BaPb$_{2}$Rb$_{2}$S$_{4}$ (C2/m, No. 12); r2SCAN+rVV10; average Bader volume of Rb 29.7 Å3; average Bader volume of Ba 26.4 Å3; average Bader volume of Pb 28.2 Å3; average Bader volume of S 37.2 Å3
As$_{2}$GePSc$_{4}$ (P2/m, No. 10); r2SCAN; average Bader volume of Sc 11.1 Å3; average Bader volume of Ge 29.7 Å3; average Bader volume of As 29.5 Å3; average Bader volume of P 28.4 Å3
CaF$_{5}$W (C2/c, No. 15); r2SCAN+U; average Bader volume of Ca 11.8 Å3; average Bader volume of W 15.0 Å3; average Bader volume of F 16.5 Å3
Sc2OsZn (P4/mmm); r2SCAN; average Bader volume of Sc 10.7 Å3; average Bader volume of Os 26.1 Å3; average Bader volume of Zn 22.7 Å3
CuSn(BO3)2 (P-1); r2SCAN+U; average Bader volume of Cu 9.2 Å3; average Bader volume of Sn 9.7 Å3; average Bader volume of B 1.5 Å3; average Bader volume of O 12.5 Å3
Ba4InO (I41/a); r2SCAN; average Bader volume of Ba 41.6 Å3; average Bader volume of In 80.2 Å3; average Bader volume of O 20.6 Å3
BInY$_{3}$ (Pm-3m, No. 221); r2SCAN; average Bader volume of Y 18.4 Å3; average Bader volume of In 50.1 Å3; average Bader volume of B 23.4 Å3
Ag$_{3}$Au$_{2}$Mg (Cmmm, No. 65); r2SCAN; average Bader volume of Mg 5.8 Å3; average Bader volume of Ag 18.2 Å3; average Bader volume of Au 21.9 Å3